First-principles data

We ran DFT-r2SCAN on BiZrSc (I4/mmm, #139) and found that its E above hull is 14 meV atom⁻¹, its cohesive energy E_c is 4.57 eV atom⁻¹, its density of states at the Fermi level is 1.07 per eV per atom, its Sommerfeld constant without mass enhancement is 7.53 mJ/(mol K²), its density ρ is 7.87 g/cm³ and its formation enthalpy with spin-orbit coupling is -0.540 eV atom⁻¹. When YIrB4 (Pbam) is calculated with DFT-r2SCAN, the E above hull is 53 meV atom⁻¹, the cohesive energy E_c is 6.65 eV atom⁻¹, the density of states at the Fermi level is 0.18 per eV per atom, the Sommerfeld constant without mass enhancement is 2.58 mJ/(mol K²), the density ρ is 8.75 g/cm³ and the formation enthalpy with spin-orbit coupling is -0.648 eV atom⁻¹. We ran r2SCAN+rVV10 on CrSeS (P21/m, #11) and found that its E above hull is 103 meV atom⁻¹, its cohesive energy E_c is 3.89 eV atom⁻¹, its density of states at the Fermi level is 0.50 per eV per atom, its Sommerfeld constant without mass enhancement is 3.57 mJ/(mol K²) and its density ρ is 4.80 g/cm³. When Ni3Y2P4 (P-4m2, #115) is calculated with DFT-r2SCAN, the E above hull is 2 meV atom⁻¹, the cohesive energy E_c is 5.10 eV atom⁻¹, the density of states at the Fermi level is 0.31 per eV per atom, the Sommerfeld constant without mass enhancement is 6.66 mJ/(mol K²) and the density ρ is 5.83 g/cm³. We ran PBEsol+DMFT on Sn2TiIn3O6 (C2/m, #12) and found that its γ_el is 8.02 mJ/(mol K²). We ran DFT-r2SCAN on Al9Ir3Y2 (C2/c, #15) and found that its E above hull is 0.0 meV atom⁻¹, its cohesive energy E_c is 5.36 eV atom⁻¹, its density of states at the Fermi level is 0.30 per eV per atom, its Sommerfeld constant without mass enhancement is 10.1 mJ/(mol K²), its density ρ is 7.14 g/cm³ and its formation enthalpy with spin-orbit coupling is -0.934 eV atom⁻¹. We ran PBEsol+DMFT on the (010) surface plane of SnTi3 (Cmcm, #63) (film 15.6 angstroms in thickness) and found that its γ_el is 13.900 mJ/(mol K²). We ran PBEsol+DMFT on Al3RhCo4Ir4 (P2/m) and found that its γ_el is 164.5 mJ/(mol K²).